Computed values

Co3FeHf2Ni3 (P1)
functional: r²SCAN
remark: another spin order may be lower
total spin moment: 7.23 μB per formula unit

KP (P212121)
functional: r²SCAN
total magnetic moment per formula unit: 0.00 μB

Be2Hf (P6/mmm)
functional: r²SCAN
magnetic moment: 0.00 μB per formula unit

Ni3O20Ta7 (Cmmm)
functional: r²SCAN
remark: the magnetic order is undecided
total spin moment: 5.00 μB/formula unit

Co3WN5 (P3m1)
functional: r²SCAN
remark: the magnetic order is undecided
magnetic moment per formula unit: 0.37 μB

CoO (C2221)
functional: r²SCAN+U
net moment: 0.00 μB per formula unit

Ca4CuIn12 (Im-3m)
functional: r²SCAN
total magnetic moment per formula unit: 0.00 μB

Si3Y5 (P63/mcm)
functional: revTPSS
magnetic moment per formula unit: 0.00 μB

NbReSi (P-62m)
functional: r²SCAN
magnetic moment: 0.00 μB per formula unit

SnMoO4 (I41/a)
functional: r²SCAN
total magnetic moment: 0.00 μB/formula unit

Fe2IrPt6 (Fmmm)
functional: r²SCAN
net magnetic moment: 0.00 μB per formula unit

GeMn8 (I4/mmm)
functional: r²SCAN
remark: the magnetic order is undecided
net magnetic moment: 0.00 μB/formula unit

CeY3S6 (P21/m)
functional: PBEsol+SOC
remark: other calculations of this phase find no net moment
magnetic moment: 0.83 μB/formula unit

CeI4K (C2/m)
functional: r²SCAN+rVV10
total magnetic moment: 0.00 μB/formula unit

CrAu5 (P4/mmm)
functional: DFT-LDA
remark: not the ground state
net moment: 3.75 μB per formula unit

CoCrTi2 (Fm-3m)
functional: r²SCAN
remark: doubtful
total magnetic moment: 2.38 μB/formula unit

LaNiO2(O2) (P21/c)
functional: r²SCAN
net magnetic moment per formula unit: 0.00 μB

BeO7Pb2Si2 (C2/c)
functional: r²SCAN
net moment: 0.00 μB/formula unit

Rb2Te2S (Cc)
functional: r²SCAN
total spin moment: 0.00 μB per formula unit

Ag2CdSSiTe3 (Cm)
functional: r²SCAN
net magnetic moment per formula unit: 0.00 μB

AsBi7O12 (Pm)
functional: r²SCAN
magnetic moment: 0.00 μB per formula unit

MnO2Zn (I41/amd)
functional: AM05
remark: other calculations of this phase find no net moment
net moment: 4.97 μB/formula unit

B2Ir2Sr (I4/mmm)
functional: GGA-PBE
magnetic moment: 0.00 μB per formula unit

B2C2MnNi3 (P-6m2)
functional: GGA-PBE
remark: another spin order may be lower
net magnetic moment: 0.84 μB/formula unit

Co5Ni10O16 (R-3m)
functional: r²SCAN+U
remark: the magnetic order is undecided
net moment per formula unit: 1.00 μB

NiCo2O6 (C2/m)
functional: r²SCAN+U+rVV10
total magnetic moment: 0.00 μB per formula unit

Ni3Sn-type AlLa3 (P63/mmc)
functional: r²SCAN
magnetic moment per formula unit: 0.00 μB

Co3Ir2 (I4/mmm)
functional: GGA-PBEsol
remark: another spin order may be lower
magnetic moment: 4.74 μB/formula unit

γ-MnSe
functional: r²SCAN
remark: not the ground state
magnetic moment per formula unit: 5.0 μB

AlIrMn2 (I-4m2)
functional: r²SCAN
magnetic moment: 0.0 μB per formula unit

Zr2PtIn2 (I41/amd)
functional: r²SCAN
total magnetic moment: 0.00 μB/formula unit

As2CsLi2Nd (P-3m1)
functional: vdW-DF-cx
remark: 4f moments left out
magnetic moment per formula unit: 0.00 μB